First-principles data

Pb5HgTe6 (space group C2/m, no. 12) / SCAN / cell volume V: 798.0 Å³ / number of atoms in the cell: 24
Sc2Ti2O7 (space group Fd-3m) / r2SCAN / volume of the unit cell (Z = 8): 939.8 Å³
Ca4SOF4 (space group C2/m, no. 12) / LDA / conventional cell volume: 290.6 Å³ / number of atoms in the cell: 20 / volume per atom: 14.53 Å³
C5H2N3Cl (space group Pmm2, no. 25) / r2SCAN+D4 / unit cell volume: 291.6 Å³ / number of atoms in the cell: 11